Computed values

compound, space group, case, theory, remark, result
La₃AuSnSe₇, P6₃, -, r2SCAN+rVV10, -, volume per atom 26.5 Å³ per atom
Tl₃Bi₂InS₆, C2/m, -, r2SCAN+SOC, -, spin splitting of the valence band 0.00 meV; valence-band linear Rashba/Dresselhaus spin-splitting coefficient 0.00 eV Å; spin-orbit-induced spin splitting in the conduction band 0.00 meV; spin-splitting coefficient αCB 0.00 eV Å
rhombohedral KNbO₃, R3m, -, B3PW91, -, computed direct band gap 4.675 eV
a-Al₀.₈Y₀.₁₂Sc₀.₀₈O₁.₅, -, -, r2SCAN meta-GGA, a learned potential made the glass, total dielectric constant (electronic + ionic) 10.956
KVP₂S₇, C2, -, r2SCAN meta-GGA, -, C46 0.2 GPa
Gd₂MoO₆, I4₁/acd, at T = 600 K, r2SCAN meta-GGA, -, lattice thermal conductivity 1.8 W/(m·K); lattice thermal conductivity without isotope scattering 1.8 W/(m·K); κL at 100 nm grain size 1.7 W/(m·K); lattice contribution to the thermal diffusivity 0.63 mm²/s; heat capacity at constant volume (Cv) 2.87 MJ/(m³ K); heat-capacity-weighted anharmonic phonon linewidth as a percentage of frequency 7.3
PbMo₃(BO₃)₄, C2, -, r2SCAN+U, -, boron 2p occupation number per atom 1.0; occupied B 2p band centre relative to the VBM -5.94 eV; oxygen 2p occupation number per atom 4.9; occupied O 2p band centre relative to the VBM -4.37 eV
In0.1875Al0.6875Ga0.125P/AlP on In0.1875Al0.6875Ga0.125P(110), -, -, HSE06+SOC, -, conduction band discontinuity ΔEc (positive if higher in AlP) -0.171 eV; valence band discontinuity ΔEv (positive if higher in In₀.₁₈₇₅Al₀.₆₈₇₅Ga₀.₁₂₅P) 0.134 eV; computed band gap of In₀.₁₈₇₅Al₀.₆₈₇₅Ga₀.₁₂₅P 2.21 eV; computed band gap of AlP 2.17 eV
Zn2SbBr, I-42d, -, PET-MAD-S 1.6 (machine-learned potential), -, bulk modulus B0 31 GPa
FeIr₄(121) slab, I4/m, -, r2SCAN meta-GGA, -, work function Φ 5.31 eV
cubic YAG (110)/silicon carbide (110) [F4̄3m], -, -, r2SCAN+rVV10, -, shortest interatomic distance across the interface 1.61 Å
WMo2PtN, P4/mmm, -, r2SCAN meta-GGA, -, density of states at the Fermi level with spin-orbit coupling 0.69 per eV per atom
K₂CaHgSb₂, Ibam, -, r2SCAN+rVV10, -, antimony 5p occupation number per atom 4.6; occupied Sb 5p band centre relative to the VBM -1.06 eV
Nd₃Mn₄Sn₄, Immm, -, r2SCAN meta-GGA, -, "intraband plasma frequency 1.74 eV; rms electron group velocity at EF 2.24 ×10⁵ m/s; ρλ 39.8 ×10⁻¹⁶ Ω m²; ωp,min 1.61 eV; plasma frequency along the direction where it is highest 1.82 eV; ρλ product along the best axis 36.6 ×10⁻¹⁶ Ω m²"
ScWN₃, R3̄, -, r2SCAN meta-GGA, -, computed electronic band gap 2.06 eV
TiV₂C₂, R3̄m, -, r2SCAN meta-GGA, -, bulk modulus B0 237 GPa
Sr₄V₄O₁₁, C2/c, -, HSE06 hybrid DFT, -, computed minimum direct energy gap 1.68 eV; density 5.19 g/cm3; E_hull (compound itself excluded from the hull) 36 meV atom⁻¹
CrMnAlB₂, Amm2, -, r2SCAN meta-GGA, -, modulus of the manganese nuclear quadrupole coupling e²Qq/h 6.04 MHz; frequency of the uppermost Mn NQR line 1.66 MHz; electric field gradient (EFG) Vzz at aluminum nuclei -0.93 ×10²¹ V/m²; quadrupole asymmetry parameter for aluminum 0.19; modulus of the aluminum nuclear quadrupole coupling e²Qq/h 3.31 MHz; frequency of the uppermost Al NQR line 0.987 MHz
CuHg₂AlTe₄, Pmn2₁, Cu_Hg center, r2SCAN+rVV10 with HSE06 band edges, -, (1-/0) defect level above the top of the valence band 0.03 eV; (1-/0) defect level below the bottom of the conduction band 0.98 eV
CaIrZn3, Cmcm, -, r2SCAN meta-GGA, -, computed band gap in the presence of spin-orbit coupling 0.00 eV
Pb₂NpTeO₈, P2₁/c, -, r2SCAN shifted to the HSE06 gap, -, RI at 589 nm (3° from the c axis) 2.16; nb(589 nm) 2.19; index of refraction at 589 nm approximately perpendicular to the bc-plane 2.25
Ag₂InAlSe₄, I4̄, -, r2SCAN meta-GGA, -, r2SCAN electronic dielectric constant 6.95
Ca₂Co₄Ge₃P, P4mm, -, r2SCAN meta-GGA, the magnetic order is undecided, largest atomic magnetic moment 0.57 Bohr magnetons; Js 0.07 T; absolute DOS spin polarization at EF 19 %; energy change from FM to the most stable non-FM ordering 1 meV per magnetic atom
FePt₄Pd(110) slab, P4/mmm, slab thickness = 3.9 Å, DFT (PBEsol), -, magnetic moment 0.66 μB per atom
Y₂PdZn₂, C2/m, -, r2SCAN meta-GGA, "metallic, and in good metals electrons carry most of the heat", K/G 3.72; longitudinal speed of sound 4.05 km/s; vt 1.80 km/s; Debye-averaged speed of sound 2.03 km/s; θD 219 K; lower limit of lattice thermal conductivity 0.56 W/(m·K)
LaPt₆Ge₃Si, P6̄m2, -, r2SCAN meta-GGA, "metallic, and in good metals electrons carry most of the heat", K/G 4.78; longitudinal speed of sound 4.11 km/s; vt 1.66 km/s; Debye-averaged speed of sound 1.88 km/s; θD 219 K; lower limit of lattice thermal conductivity 0.63 W/(m·K)
NaY₃SiS₇, P6₃, -, r2SCAN meta-GGA, -, specific heat cv at 298 K 0.491 J/g·K
Ba2Cd2O2SeTe, P3m1, -, HSE06 hybrid DFT, -, computed electronic band gap 1.73 eV
hexagonal sodium phosphide (0001)/trigonal GST (0001), -, -, r2SCAN+rVV10, -, work of separation per unit area 0.442 J/m²; shortest interatomic distance across the interface 3.17 Å; interface dipole Δ -1.63 eV
stibiocolumbite (NbSbO₄), -, V_Nb center, r2SCAN with HSE06 band edges, further charges may be stable, ZPL energy for electron capture by the +3 charge state 2.32 eV; structural relaxation energy after a defect of charge +3 captures an electron 1.36 eV; peak photon energy emitted if electron capture by the +3 charge state is radiative 0.96 eV; emission linewidth at 300 K for electron capture by the +3 charge state 0.69 eV
Pd9Ga2Te, P4/mmm, -, r2SCAN meta-GGA, -, DOS at EF 0.66 per eV per atom
SrNbO₂N, Ima2, -, r2SCAN meta-GGA, -, electron effective mass along the a axis 0.43 m₀; electron m* (∥ c) 0.64 m₀; effective electron mass in the b direction 0.99 m₀